Calculated properties

Calculations on intermetallic BaAg2Sn2 (I4/mmm) with r2SCAN yield a mass-specific heat capacity at 300 K of 0.215 kJ/(kg K) and a Cel of 1.5 J/(mol K).
Calculations on Tb2FeC4 (terbium iron carbide) (Ibam) with r2SCAN yield a mass-specific heat capacity at 300 K of 0.304 kJ/(kg K) and a Cel of 0.7 J/(mol K).